Simulation summary

KNdTe2 [R-3m]; r²SCAN+rVV10; modulus of elasticity in shear 19.0 GPa; E-modulus 47.1 GPa; negative ratio of transverse to axial strain 0.24; crystallographic density D_x 4.94 g cm⁻³; bulk modulus (K) 30.1 GPa; A^U 0.98